Simulation summary

Compound; Symmetry; System; Functional; Remark; Result
Cu3B6O12·H2O; Fdd2, No. 43; -; r²SCAN; -; enthalpy of formation -1.94 eV/atom
InGeSe; R-3m, No. 166; -; r2SCAN+rVV10; -; "mass density 5.41 g/cm^3; energy relative to the most stable decomposition products 6 meV per atom; cohesion energy 3.57 eV/atom"
TiCu3; Fm-3m; -; MACE-MPA-0 (machine-learned potential); -; enthalpy of formation -0.07 eV/atom
K3CePu2O9; Cm, No. 8; -; r²SCAN; -; magnetization M 0.33 μB/atom
BaAgScS3; Pnma; S vacancy, site 4c at 0.11 0.25 0.86; r2SCAN with HSE06 band edges; further charges may be stable; "zero-phonon transition energy for electron capture by the q = +2 defect 1.33 eV; relaxation energy E_rel (electron capture, initial charge +2) 0.64 eV; mean phonon energy ħω for electron capture at q = +2 18 meV; S (Huang–Rhys, lower bound) for e⁻ capture at q = +2 35.1; classical barrier for nonradiative electron capture in the +2 charge state 0.19 eV; emission peak energy for radiative electron capture in charge state +2 0.70 eV"
Ga3AsSb2; P-4m2, No. 115; -; r²SCAN; -; "lattice parameter a 4.234 Å; unit-cell parameter c 17.90 Å; mass density 5.461 g/cm^3; average nearest-neighbor distance ⟨dNN⟩ 2.572 Å"
La15AuO24; P-1, No. 2; -; r²SCAN; -; enthalpy of formation -3.45 eV/atom
Ga4BNAs4; Imm2, No. 44; -; r²SCAN; -; enthalpy of formation -0.05 eV/atom